At the r2SCAN+rVV10 level, tetragonal ReNCl$_{4}$ (space group I4) (P = 6 GPa) shows a lowest optical-branch frequency at the BZ center (negative for an imaginary mode) of 146.7 cm^-1.
At the HSE06+D3(BJ) level, monoclinic AgBrCl (space group P2$_{1}$/m) (under uniaxial strain of -1% in the [010] direction) shows a lowest optical-branch frequency at the BZ center (negative for an imaginary mode) of 28.52 cm^-1.
At the DFT-LDA level, triclinic SeTe$_{2}$ (space group P1) (biaxially strained by +0.5% in the (001) plane) shows a lowest optical-branch frequency at the BZ center (negative for an imaginary mode) of 52.27 cm^-1.
According to r2SCAN meta-GGA, TiNbVBi (space group I4/mmm) has a lowest optical-branch frequency at the BZ center (negative for an imaginary mode) of 74.15 cm^-1.
According to DFT (PBEsol), monoclinic BiO$_{2}$ (space group C2/c) has a lowest optical-branch frequency at the BZ center (negative for an imaginary mode) of 51.53 cm^-1, a ⟨ε$_{∞}$⟩ of 7.425 and a directionally averaged long-wavelength refractive index of 2.725.
At the r2SCAN meta-GGA level, cubic ZrCu$_{2}$Ga (space group Fm$\bar{3}$m) (under uniaxial strain of -0.75% in the [111] direction) shows a lowest optical-branch frequency at the BZ center (negative for an imaginary mode) of 137.4 cm^-1.
According to PET-OMAD-S+D3(BJ) (machine-learned potential), Hf1 S6 Ti1 Zr1 (space group Cm) (-1.2% uniaxial strain along [010]) has a lowest optical-branch frequency at the BZ center (negative for an imaginary mode) of 62.13 cm^-1.
At the HSE06 hybrid DFT level, rhombohedral CdZn$_{2}$In$_{2}$O$_{6}$ (space group R3m) (P = 5 GPa) shows a lowest optical-branch frequency at the BZ center (negative for an imaginary mode) of 42.53 cm^-1.
According to PET-OMAD-S (machine-learned potential), tetragonal Y$_{6}$AlSn (space group P4/mmm) has a lowest optical-branch frequency at the BZ center (negative for an imaginary mode) of 89.60 cm^-1.
At the rev-vdW-DF2 level, hexagonal BN shows a lowest optical-branch frequency at the BZ center (negative for an imaginary mode) of 47.43 cm^-1, a mean κ$_{lat}$ (T = 300 K) of 226.4 W/m-K, a basal-plane (⊥ c) lattice thermal conductivity at T = 300 K of 336.6 W/m-K and a directionally averaged lattice thermal conductivity at 300 K without isotope scattering of 279.1 W/m-K. When it is measured, the thermal conductivity is 25.12 W/(m K) (graphite-like, ceramic) and the thermal conductivity is 400 W/(m K) (hexagonal, in the basal plane, 298 K, bulk, approximate).
At the r2SCAN meta-GGA level, orthorhombic Cs$_{2}$CaI$_{3}$Cl (space group Immm) shows a lowest optical-branch frequency at the BZ center (negative for an imaginary mode) of 21.42 cm^-1, a ⟨ε$_{∞}$⟩ of 2.881 and a directionally averaged long-wavelength refractive index of 1.697.
According to HSE06 hybrid DFT, orthorhombic In$_{3}$Ga$_{2}$P$_{3}$As$_{2}$ (space group Imm2) (biaxially strained by -1% in the (001) plane) has a lowest optical-branch frequency at the BZ center (negative for an imaginary mode) of 52.62 cm^-1.